DFT results

Q: What does RPBE give for Sc2BiLaO6 [R32, no. 155]?
A: The cell volume V (hexagonal axes, 30 atoms) is 416.0 Å³.